Calculations on Mo1 Ni1 O9 P2 Zn1 [#62] with HSE06 yield a sizes of the largest moments within atomic spheres (Ni) of 1.71 μB and a sizes of the largest moments within atomic spheres (Mo) of 1.01 μB. With r2SCAN with HSE06 band edges, we obtain for TiH₂ on top of GaN(10-10) (remark: this method failed its lab check) an electron barrier of 0.50 eV and a hole barrier of 2.66 eV.